DFT results

orthorhombic CoCu (Amm2) by DFT (PBEsol) → a 4.044 angstrom, b-axis lattice constant 2.462 angstrom, lattice parameter c 13.10 angstrom, calculated density 9.358 g cm⁻³, mean NN distance 2.434 angstrom, smallest separation between any copper atom and another atom 2.462 angstrom
cubic CdPaF6 (Fm-3m) by DFT (r2SCAN) → energy above the hull (EAH) 75 meV per atom, atomisation energy per atom 5.05 eV/atom, calculated density 4.39 g cm⁻³, SOC-corrected formation energy -3.462 eV/atom
stannite CuZn2GaSe4 (I-42m), Ga vacancy by r2SCAN with HSE06 band edges (remark: further charges may be stable) → no. of unpaired electrons for defect charge +2 1, no. of unpaired electrons for defect charge 0 1, no. of unpaired electrons for defect charge -1 0.00, no. of unpaired electrons for defect charge -2 1, no. of unpaired electrons for defect charge -3 0.00
hexagonal Sr4Nb2O9 (P63/m), neutral vacant O site, 6h site at (0.45, 0.04, 0.25), O-rich conditions by DFT (r2SCAN) → unrelaxed E_form 6.23 eV, variation of the total magnetic moment 0.0 μB
tetragonal La2Pd4AlGe3 (P-4m2) by DFT (r2SCAN) → atomic volume 19.4 Å³/atom
Pd3AuGa4 (R3) by DFT (r2SCAN) → imaginary part of the interband dielectric function at 0.5 eV 16, imaginary part of the interband dielectric function at 0.75 eV 22, imaginary part of the interband dielectric function at 1 eV 25, imaginary part of the interband dielectric function at 1.25 eV 23, imaginary part of the interband dielectric function at 1.5 eV 28, imaginary part of the interband dielectric function at 2 eV 33
zirconium deposited on zinc telluride (110) by DFT (r2SCAN) → energy per unit interface area -0.15 J/m²
amorphous Zn66W20Ga14 oxide by DFT (r2SCAN) (remark: a learned potential made the glass) → static relative permittivity ε_r 13.2
monoclinic Ag2RuO2F4 (C2/m) by r2SCAN+rVV10 → elastic constant C46 0.7 GPa
BaYZn2Ge2 (P-3m1) by DFT (r2SCAN) → electric field gradient (EFG) V_zz at zinc nuclei 5.81 ×10²¹ V/m², asymmetry parameter of the electric field gradient at Zn 0.00, magnitude of C_Q(Zn) 17.1 MHz, highest ν_NQR(Zn) 5.14 MHz, electric field gradient (EFG) V_zz at germanium nuclei -1.59 ×10²¹ V/m², asymmetry parameter of the electric field gradient at Ge 0.00
cubic BaPd4Bi12 (Im-3) by r2SCAN+rVV10 → elastic constant C11 111 GPa, elastic constant C12 47.6 GPa, elastic constant C44 12.9 GPa
ScAlTeO6 (P-31c) by DFT (r2SCAN) → energy above the hull (EAH) 24 meV per atom, atomisation energy per atom 5.51 eV/atom, calculated density 5.04 g cm⁻³, SOC-corrected formation energy -2.507 eV/atom